SnPtSm in P$\bar{6}$2m, No. 189 was studied in r2SCAN meta-GGA, where its average interband dielectric loss factor ε″ over the 800–2500 nm band equals 18.

LaSrAsTe in R3m, No. 160 was studied in HSE06 + spin-orbit coupling, where its relaxation-time-normalized electrical conductivity of the undoped crystal parallel to the a axis at 600 K equals 0.00011 ×10¹⁸ per Ω m s, its relaxation-time-normalized electrical conductivity of the undoped crystal parallel to the a axis at 900 K equals 0.0078 ×10¹⁸ per Ω m s, its undoped electrical conductivity over relaxation time along the c axis at 600 K equals 0.00010 ×10¹⁸ per Ω m s and its undoped electrical conductivity over relaxation time along the c axis at 900 K equals 0.0078 ×10¹⁸ per Ω m s.

Within PET-MAD-S 1.6 (machine-learned potential), TaAu4Ag in P4/mmm is found to have a ΔE$_{f}$ of -0.08 eV atom⁻¹.

The (011) surface of Cu2ZrF8 in I222 (ending in F over CuF, from the bulk band edges) was studied in r2SCAN meta-GGA, where its CBM depth below vacuum equals 7.51 eV.

Within r2SCAN meta-GGA, ScYSrO$_{4}$ in Pnma, No. 62 is found to have a ΔE$_{f}$ of -3.63 eV atom⁻¹.

URb$_{2}$O$_{4}$ in I4/mmm, No. 139 (for T = 600 K) was studied in r2SCAN meta-GGA, where its frequency at 50% cumulative lattice thermal conductivity equals 61 cm^-1 and its frequency at 90% cumulative lattice thermal conductivity equals 514 cm^-1.

Ga$_{2}$Ca$_{2}$SrSi$_{2}$ in Immm, No. 71 was studied in r2SCAN meta-GGA, where its ω$_{p}$ equals 2.69 eV, its rms Fermi velocity ⟨v_F²⟩^(1/2) equals 5.44 ×10⁵ m/s, its interconnect figure of merit ρλ equals 37.2 ×10⁻¹⁶ Ω m², its lowest plasma frequency ω$_{p}$ equals 1.21 eV, its ħω_p (max) equals 3.41 eV and its ρ × λ (best axis) equals 22.3 ×10⁻¹⁶ Ω m².

Within HSE06 hybrid DFT, the C$_{\mathrm{B}}$-O$_{\mathrm{N}}$ complex in c-BN is found to have a binding energy E$_{b}$ (positive if bound) for (C$_{\mathrm{B}}$-O$_{\mathrm{N}}$)$^{2+}$ from C$_{\mathrm{B}}^{+}$ + O$_{\mathrm{N}}^{+}$ of -1.57 eV, a binding energy E$_{b}$ (positive if bound) for (C$_{\mathrm{B}}$-O$_{\mathrm{N}}$)$^{+}$ from C$_{\mathrm{B}}^{0}$ + O$_{\mathrm{N}}^{+}$ of 1.85 eV, a binding energy E$_{b}$ (positive if bound) for (C$_{\mathrm{B}}$-O$_{\mathrm{N}}$)$^{0}$ from C$_{\mathrm{B}}^{-}$ + O$_{\mathrm{N}}^{+}$ of 2.72 eV and a binding energy E$_{b}$ (positive if bound) for (C$_{\mathrm{B}}$-O$_{\mathrm{N}}$)$^{-}$ from C$_{\mathrm{B}}^{-}$ + O$_{\mathrm{N}}^{0}$ of 2.49 eV.

Ru$_{5}$MnSc$_{2}$B$_{2}$ in P4/mbm, No. 127 was studied in r2SCAN meta-GGA, where its μ_Mn equals 3.16 μB.

Bi$_{10}$Ba$_{8}$O$_{27}$(01$\bar{1}$2) in R$\bar{3}$, No. 148 (2 O termination above BaBi) was studied in r2SCAN meta-GGA, where its work function φ equals 3.81 eV.

A (001) slab of witherite (BaCO$_{3}$) in Pnma, No. 62 (Ba termination above O) was studied in r2SCAN meta-GGA, where its γ$_{surf}$ equals 0.57 J/m².

AgNa$_{2}$RbS$_{2}$ in Pnnm, No. 58 was studied in GGA-PBEsol, where its electron band mass equals 0.49 m_e.